Task: estimate the r2SCAN+rVV10 result for monoclinic barium thiosilicate in P21/m (calculated at 300 K).
Answer: lattice thermal conductivity 1.3 W/(m K), isotopically pure lattice thermal conductivity 1.3 W/(m K), lattice thermal conductivity in 100 nm grains 0.99 W/(m K), lattice thermal diffusivity 0.94 mm²/s, isochoric heat capacity 1.39 MJ/(m³ K) and heat capacity weighted anharmonic linewidth percent of frequency 2.6

Task: estimate the r²SCAN result for tetragonal Cu4CdZnSn2S8 in P-42m (calculated at 300 K).
Answer: lattice thermal conductivity (a) 7.3 W/(m K), lattice thermal conductivity (b) 7.3 W/(m K) and lattice thermal conductivity (c) 5.9 W/(m K)

Task: estimate the r²SCAN result for tetragonal erbium phosphate in I41/amd (calculated at 600 K).
Answer: lattice thermal conductivity 7.7 W/(m K), isotopically pure lattice thermal conductivity 7.7 W/(m K), lattice thermal conductivity in 100 nm grains 5.3 W/(m K), lattice thermal diffusivity 2.5 mm²/s, isochoric heat capacity 3.09 MJ/(m³ K) and heat capacity weighted anharmonic linewidth percent of frequency 2.3

Q: What does r2SCAN+U give for HfTaVO6 in P42nm (at 300 K)?
A: The lattice thermal conductivity (a) is 9.4 W/(m K), the lattice thermal conductivity (b) is 9.4 W/(m K) and the lattice thermal conductivity (c) is 8.1 W/(m K).

Q: What does r²SCAN give for triclinic CeHf7O16 in P-1 (calculated at 600 K)?
A: The lattice thermal conductivity is 2.9 W/(m K), the isotopically pure lattice thermal conductivity is 2.9 W/(m K), the lattice thermal conductivity in 100 nm grains is 2.6 W/(m K), the lattice thermal diffusivity is 0.91 mm²/s, the isochoric heat capacity is 3.22 MJ/(m³ K) and the heat capacity weighted anharmonic linewidth percent of frequency is 4.3.

Task: estimate the r2SCAN+U result for rhombohedral CrMoF6 in R-3 (calculated at 600 K).
Answer: lattice thermal conductivity 5.4 W/(m K), isotopically pure lattice thermal conductivity 5.4 W/(m K), lattice thermal conductivity in 100 nm grains 4.4 W/(m K), lattice thermal diffusivity 1.8 mm²/s, isochoric heat capacity 3.04 MJ/(m³ K) and heat capacity weighted anharmonic linewidth percent of frequency 4.0

Q: What does r2SCAN+U give for Ca4NiO6 in R-3c (at 600 K)?
A: The lattice thermal conductivity is 2.9 W/(m K), the isotopically pure lattice thermal conductivity is 2.9 W/(m K), the lattice thermal conductivity in 100 nm grains is 2.6 W/(m K), the lattice thermal diffusivity is 0.90 mm²/s, the isochoric heat capacity is 3.24 MJ/(m³ K) and the heat capacity weighted anharmonic linewidth percent of frequency is 3.6.

Task: estimate the r2SCAN+rVV10 result for In2TeSe in P-6m2 (at 300 K).
Answer: lattice thermal conductivity 5.3 W/(m K), isotopically pure lattice thermal conductivity 5.4 W/(m K), lattice thermal conductivity in 100 nm grains 3.1 W/(m K), lattice thermal diffusivity 4.3 mm²/s, isochoric heat capacity 1.23 MJ/(m³ K) and heat capacity weighted anharmonic linewidth percent of frequency 1.0

Q: What does r²SCAN give for RbYbO2 in R-3m (at 300 K)?
A: The lattice thermal conductivity is 9.4 W/(m K), the isotopically pure lattice thermal conductivity is 9.6 W/(m K), the lattice thermal conductivity in 100 nm grains is 7.0 W/(m K), the lattice thermal diffusivity is 4.3 mm²/s, the isochoric heat capacity is 2.21 MJ/(m³ K) and the heat capacity weighted anharmonic linewidth percent of frequency is 1.6.

Q: What does r²SCAN give for trigonal BaSn(PO4)2 in P-3 (calculated at 300 K)?
A: The lattice thermal conductivity is 2.4 W/(m K), the isotopically pure lattice thermal conductivity is 2.4 W/(m K), the lattice thermal conductivity in 100 nm grains is 1.9 W/(m K), the lattice thermal diffusivity is 1.2 mm²/s, the isochoric heat capacity is 2.03 MJ/(m³ K) and the heat capacity weighted anharmonic linewidth percent of frequency is 3.0.

Q: What does r²SCAN give for tetragonal PdGaCrO6 in P42nm (calculated at 600 K)?
A: The lattice thermal conductivity is 7.8 W/(m K), the isotopically pure lattice thermal conductivity is 7.8 W/(m K), the lattice thermal conductivity in 100 nm grains is 5.6 W/(m K), the lattice thermal diffusivity is 2.0 mm²/s, the isochoric heat capacity is 3.81 MJ/(m³ K) and the heat capacity weighted anharmonic linewidth percent of frequency is 3.1.

Q: What does r²SCAN give for Zn4BeS5 in I-4m2 (at 600 K)?
A: The lattice thermal conductivity is 8.3 W/(m K), the isotopically pure lattice thermal conductivity is 8.5 W/(m K), the lattice thermal conductivity in 100 nm grains is 4.2 W/(m K), the lattice thermal diffusivity is 3.8 mm²/s, the isochoric heat capacity is 2.16 MJ/(m³ K) and the heat capacity weighted anharmonic linewidth percent of frequency is 2.9.

Q: What does r²SCAN give for tetragonal Ca8P5Cl in I-4 (calculated at 300 K)?
A: The lattice thermal conductivity is 1.9 W/(m K), the isotopically pure lattice thermal conductivity is 1.9 W/(m K), the lattice thermal conductivity in 100 nm grains is 1.6 W/(m K), the lattice thermal diffusivity is 1.2 mm²/s, the isochoric heat capacity is 1.61 MJ/(m³ K) and the heat capacity weighted anharmonic linewidth percent of frequency is 2.2.

Q: What does r²SCAN give for rambergite (manganese sulfide) (calculated at 300 K)?
A: The lattice thermal conductivity is 17 W/(m K), the isotopically pure lattice thermal conductivity is 17 W/(m K), the lattice thermal conductivity in 100 nm grains is 7.2 W/(m K), the lattice thermal diffusivity is 9.5 mm²/s, the isochoric heat capacity is 1.76 MJ/(m³ K) and the heat capacity weighted anharmonic linewidth percent of frequency is 1.9.

Task: estimate the r²SCAN result for Ba3CaF8 in I4/mmm (at 300 K).
Answer: lattice thermal conductivity 2.4 W/(m K), isotopically pure lattice thermal conductivity 2.4 W/(m K), lattice thermal conductivity in 100 nm grains 1.7 W/(m K), lattice thermal diffusivity 1.1 mm²/s, isochoric heat capacity 2.11 MJ/(m³ K) and heat capacity weighted anharmonic linewidth percent of frequency 4.9

Task: estimate the r²SCAN result for columbite-type magnesium metavanadate in Pbcn (calculated at 300 K).
Answer: lattice thermal conductivity 5.1 W/(m K), isotopically pure lattice thermal conductivity 5.1 W/(m K), lattice thermal conductivity in 100 nm grains 4.1 W/(m K), lattice thermal diffusivity 1.7 mm²/s, isochoric heat capacity 2.94 MJ/(m³ K) and heat capacity weighted anharmonic linewidth percent of frequency 2.1